* Cd₄S₃Se (P3m1): MACE-MPA-0 (machine-learned potential) cell volume (16 atoms) 435.8 Å³, volume per atom 27.24 Å³
* Au₅Cu₄Ga₂ (C2/m): PBEsol cell volume V 323.2 Å³, number of formula units Z 2
* CaIrRuGe₂ (I4̄m2): PET-OMat-S (machine-learned potential) unit cell volume 184.4 Å³, number of formula units Z 2, volume per atom 18.44 Å³
* MgLa₂O₄ (I4/mmm): PBEsol cell volume (Z = 2) 186.2 Å³
* In₅P₄As (I4̄m2): PBE cell volume 540.1 Å³, number of formula units Z 2, volume per atom 27.01 Å³
* CSi₅ (Imm2): PET-OMAD-S (machine-learned potential) unit cell volume 194.0 Å³, number of formula units Z 2
* TiPt₄Al (Cmmm): r2SCAN volume of the unit cell 180.7 Å³, number of formula units Z 2
* CsSb₄O₆Cl (P6/mmm): HSE06+D3 volume of the unit cell 269.3 Å³, number of atoms in the cell 12
* Cu₃VS₄ (P4̄3m): SevenNet-l3i5 (machine-learned potential) volume of the conventional unit cell 142.2 Å³, number of atoms in the cell 8
* NbSiAs (P4/nmm): HSE06 unit-cell volume (6 atoms) 95.51 Å³
* Sn3PbO8 (Pm): MACE-MPA-0 (machine-learned potential) (remark: doubtful: it relaxed to a cell whose proportions differ from the given one's by over 8%) unit cell volume (12 atoms) 157.0 Å³
* Zr₂Ni₄GaSb (C2/m): SevenNet-l3i5 (machine-learned potential) unit-cell volume 247.4 Å³, number of atoms in the cell 16